First-principles data

| Formula | Space group | Method | Lowest zone-center optical phonon frequency (negative if imaginary) [cm⁻¹] | ε∞ (isotropic average) | Long-wavelength index of refraction (isotropic average) |
|---|---|---|---|---|---|
| monoclinic In₂LaCs₃S₆ | Cm, no. 8 | r2SCAN | 52.50 | 5.081 | 2.254 |